Computed values

| formula | space group | functional | electron effective mass [mₑ] |
|---|---|---|---|
| BiScSe3 | P21/m | r²SCAN+rVV10 | 0.67 |